First-principles data

- GaSr2SiP (No. 11), antisite Si on the P sublattice (SiP), in the growth environment that most promotes this defect: r2SCAN+rVV10 with HSE06 band edges (remark: further charges may be stable) ΔEf(q = +1) with the Fermi energy at the VBM 0.82 eV, ΔEf(q = 0) with the Fermi energy at the VBM 1.03 eV, ΔEf(q = -1) with the Fermi energy at the VBM 1.50 eV
- Mg4Sb2O9 (No. 165), Si dopant on a Sb site (SiSb), in the growth environment that most promotes this defect: r2SCAN with HSE06 band edges (remark: further charges may be stable) ΔEf(q = 0) with the Fermi energy at the VBM 2.86 eV, ΔEf(q = -1) with the Fermi energy at the VBM 5.05 eV
- MoSeS (P-6m2), N on Se's site, in the growth that favours it most: r2SCAN+rVV10 with HSE06 band edges (remark: further charges may be stable) ΔEf(q = 0) with the Fermi energy at the VBM 1.18 eV
- SnAg2Se3 (No. 44), F dopant on a Se site (FSe), defect at 4d (0, 0.17, 0.25), synthesis conditions under which it forms most readily: r2SCAN+rVV10 with HSE06 band edges ΔEf(q = +1) with the Fermi energy at the VBM 1.08 eV, ΔEf(q = 0) with the Fermi energy at the VBM 1.13 eV, ΔEf(q = -1) with the Fermi energy at the VBM 1.78 eV
- KAsF6 (No. 166), O dopant on a F site (OF), in the growth environment that most promotes this defect: r2SCAN with HSE06 band edges ΔEf(q = +2) with the Fermi energy at the VBM -0.08 eV, ΔEf(q = +1) with the Fermi energy at the VBM 0.36 eV, ΔEf(q = 0) with the Fermi energy at the VBM 1.88 eV, ΔEf(q = -1) with the Fermi energy at the VBM 6.63 eV
- YBO2Se (No. 36), Mg dopant on an Y site (MgY), in the growth environment that most promotes this defect: r2SCAN with HSE06 band edges (remark: further charges may be stable) ΔEf(q = 0) with the Fermi energy at the VBM 1.89 eV, ΔEf(q = -1) with the Fermi energy at the VBM 2.80 eV
- ordered Mg0.5Cd0.5Se (No. 160), interstitial H atom (H_{i}), in the growth environment that most promotes this defect: r2SCAN+rVV10 with HSE06 band edges ΔEf(q = +1) with the Fermi energy at the VBM 0.58 eV, ΔEf(q = 0) with the Fermi energy at the VBM 2.72 eV, ΔEf(q = -1) with the Fermi energy at the VBM 3.65 eV
- BiB3O6 (No. 29), N dopant on an O site (NO), under growth conditions most conducive to the defect, on the 4a site at (0.02, 0.87, 0.73): r2SCAN with HSE06 band edges ΔEf(q = +1) with the Fermi energy at the VBM 1.75 eV, ΔEf(q = 0) with the Fermi energy at the VBM 2.53 eV, ΔEf(q = -1) with the Fermi energy at the VBM 4.54 eV
- Ca8SrAs6 (No. 148), antisite Sr on the Ca sublattice (SrCa), 6c site at fractional coordinates (0, 0, 0.33), growth optimized for forming this defect: r2SCAN+rVV10 with HSE06 band edges ΔEf(q = 0) with the Fermi energy at the VBM -0.08 eV
- BiMgSr2Sb (No. 36), vacancy on the Bi sublattice (VBi), in the growth environment that most promotes this defect: r2SCAN+rVV10 with HSE06 band edges ΔEf(q = +3) with the Fermi energy at the VBM 1.28 eV, ΔEf(q = +2) with the Fermi energy at the VBM 0.55 eV, ΔEf(q = +1) with the Fermi energy at the VBM 0.64 eV, ΔEf(q = 0) with the Fermi energy at the VBM 1.62 eV, ΔEf(q = -1) with the Fermi energy at the VBM 3.03 eV, ΔEf(q = -2) with the Fermi energy at the VBM 4.54 eV
- Al4Y2Sr6O15 (No. 5), Si dopant on an Al site (SiAl), 4c site at fractional coordinates (0.01, 0.5, 0.23), growth optimized for forming this defect: r2SCAN with HSE06 band edges (remark: further charges may be stable) ΔEf(q = +1) with the Fermi energy at the VBM -3.74 eV, ΔEf(q = -1) with the Fermi energy at the VBM 6.73 eV
- GeSb4S7 (P21/m), Ga on Ge's site, in the growth that favours it most: r2SCAN+rVV10 with HSE06 band edges (remark: further charges may be stable) ΔEf(q = +1) with the Fermi energy at the VBM 0.14 eV, ΔEf(q = 0) with the Fermi energy at the VBM 1.17 eV, ΔEf(q = -1) with the Fermi energy at the VBM 2.05 eV
- orthorhombic Ta2ZnO6, native O interstitial (O_{i}), in the growth environment that most promotes this defect: r2SCAN with HSE06 band edges (remark: further charges may be stable) ΔEf(q = +3) with the Fermi energy at the VBM -0.22 eV, ΔEf(q = +2) with the Fermi energy at the VBM 0.67 eV, ΔEf(q = +1) with the Fermi energy at the VBM 1.73 eV, ΔEf(q = 0) with the Fermi energy at the VBM 3.13 eV, ΔEf(q = -1) with the Fermi energy at the VBM 6.19 eV, ΔEf(q = -2) with the Fermi energy at the VBM 8.69 eV
- beta-Zn2P2O7, native Zn interstitial (Zn_{i}), in the growth environment that most promotes this defect: r2SCAN with HSE06 band edges (remark: further charges may be stable) ΔEf(q = +2) with the Fermi energy at the VBM -4.40 eV, ΔEf(q = 0) with the Fermi energy at the VBM 4.25 eV
- antiperovskite SnSr3O (No. 221), antisite Sn on the O sublattice (SnO), in the growth environment that most promotes this defect: r2SCAN+rVV10 with HSE06 band edges (remark: further charges may be stable) ΔEf(q = +2) with the Fermi energy at the VBM 4.76 eV, ΔEf(q = -1) with the Fermi energy at the VBM 4.46 eV, ΔEf(q = -2) with the Fermi energy at the VBM 4.82 eV
- Ga2GeO5 (No. 58), vacancy on the O sublattice (VO), 4g (0.07, 0.14, 0), in the defect's most favourable growth limit: r2SCAN with HSE06 band edges (remark: further charges may be stable; The perfect crystal gains by a distortion that a defect or a carrier set off in another calculation, so it is probably unstable at 0 K, and these numbers are for the undistorted form) ΔEf(q = +2) with the Fermi energy at the VBM -4.11 eV, ΔEf(q = +1) with the Fermi energy at the VBM -0.76 eV, ΔEf(q = 0) with the Fermi energy at the VBM 2.40 eV